DFT results

Within GGA-PBEsol, MgZrNi2 (P42/mmc) is found to have a volume of the conventional unit cell of 241.0 Å³, a number of atoms in the cell of 16 and a volume per atom of 15.06 Å³.

Within GGA-PBEsol, orthorhombic Li₂HgBr₄ (Ama2, orthorhombic) is found to have a unit cell volume of 778.0 Å³ and a number of atoms in the cell of 28.

monoclinic Ge₄SSe₃ (Cm, monoclinic) was studied in r2SCAN+rVV10, where its volume of the unit cell (32 atoms) equals 733.8 Å³ and its volume per atom equals 22.93 Å³.

rhombohedral Sc₂InGa₂N₅ (R3̄m, rhombohedral) was studied in GGA-PBE, where its volume of the unit cell (hexagonal axes) equals 332.5 Å³ and its number of formula units Z equals 3.

cubic VRhGe (F4̄3m, cubic) was studied in CAM-B3LYP, where its conventional cell volume equals 189.3 Å³, its number of formula units Z equals 4 and its volume per atom equals 15.77 Å³.

rhombohedral Ba₂Mg₃In (R3̄m, rhombohedral) was studied in HISS, where its conventional cell volume (hexagonal axes, 18 atoms) equals 595.2 Å³.

cubic Ag₂MgNiF₆ (Fm3̄m, cubic) was studied in r2SCAN+U, where its volume of the unit cell (Z = 4) equals 486.0 Å³.

rhombohedral lithium cesium tungstate (R3, rhombohedral) was studied in GGA-PBE, where its unit cell volume (hexagonal axes) equals 452.6 Å³, its number of atoms in the cell equals 21 and its volume per atom equals 21.55 Å³.